According to DFT (PBEsol), Al2B2GaN5 in Imm2, no. 44 has a volume of the conventional unit cell of 172.3 Å³ and a number of formula units Z of 2.

According to DFT (PBEsol), FeGa2Ru3 in Amm2, no. 38 (remark: doubtful: it relaxed to a cell whose proportions differ from the given one's by over 8%) has a volume of the conventional unit cell (12 atoms) of 156.8 Å³.

According to r2SCAN+rVV10, Br3CsEu in Pnma, no. 62 has a volume of the conventional unit cell of 781.6 Å³, a number of formula units Z of 4 and a volume per atom of 39.08 Å³.

At the PBEsol+D3(BJ) level, Cd3Hg3Se2Te4 in C222 shows a volume of the conventional unit cell (24 atoms) of 758.1 Å³.